Calculated properties

With PET-OMAD-S (machine-learned potential), we obtain for Ga<sub>5</sub>Zr<sub>3</sub> (space group Cmcm) a cell volume V of 555.6 Å³ and a number of formula units Z of 4.
With BEEF-vdW, we obtain for In<sub>2</sub>Mg<sub>3</sub>O<sub>6</sub> (space group R3m) a cell volume V (hexagonal axes, 33 atoms) of 439.3 Å³ and a volume per atom of 13.31 Å³.
With r2SCAN+rVV10, we obtain for RbV2OSe2 (space group P4/mmm) a cell volume V (6 atoms) of 120.1 Å³.
With DFT-r2SCAN, we obtain for L21 Ag<sub>2</sub>InTm a cell volume V of 325.8 Å³ and a number of atoms in the cell of 16.
With SevenNet-0 (machine-learned potential), we obtain for Ti6CN5 (space group Cmmm) a cell volume V of 232.3 Å³, a number of atoms in the cell of 24 and a volume per atom of 9.681 Å³.
Calculations on CrO<sub>6</sub>W (space group P2<sub>1</sub>) with PET-OMAD-S (machine-learned potential) yield a cell volume V of 207.9 Å³ and a number of atoms in the cell of 16.
Calculations on CuF<sub>5</sub>Rb<sub>2</sub> (space group P4/mmm) with DFT-r2SCAN yield a cell volume V of 146.2 Å³ and a number of atoms in the cell of 8.
With vdW-DF3-opt2, we obtain for AgAuY (space group Cmcm) a cell volume V (Z = 4) of 254.7 Å³.